Computed values

crystal	space group	functional	E_f [eV/atom]
calcium rhodium phosphide (Ca2Rh3P3)	Pmmn	DFT-r2SCAN	-1.1